{"formula": "RuSn4Sr", "sg": "#140", "xc": "r²SCAN", "B0 [GPa]": 52}
{"formula": "ordered Li4Sn0.5Si0.5", "sg": "#83", "xc": "r²SCAN", "B0 [GPa]": 27}